Crystal	Space group	measured	Functional	Remark	Result
Cs2LiAgCl4	P4mm	-	r2SCAN+rVV10	-	energy above the hull (EAH) 9 meV per atom; energy of cohesion 3.32 eV per atom; mass density 3.71 g/cm3
CuPt12Pd3	No. 123	-	r2SCAN	-	mean Bader charge on palladium atoms 0.19 e; mean Bader charge on platinum atoms -0.09 e; mean Bader charge on copper atoms 0.50 e
K3MgZn2As3O12	C2	-	HSE06	doubtful: it includes the strain energy of another functional's geometry	heat of formation -1.77 eV per atom
antimony sulfide	No. 12	Sb2S3 (Pnma): electronic permittivity = 9.5 (along c, 320 K, infrared reflectance); Sb2S3 (amorphous): refractive index = 3.148 (at 633 nm, ellipsometry); Sb2S3 (stibnite, Pnma): size of the birefringence = 0.22 (single crystal, at 656 nm, difference of two measured principal indices)	r2SCAN and r2SCAN+rVV10	-	ε_inf 8.64; lattice contribution to the permittivity ε_latt 38.1; refractive index 2.94; linear birefringence 0.771; reflectance in the transparent region below the gap 0.242; electronic polarizability 24.8 Å³ per formula unit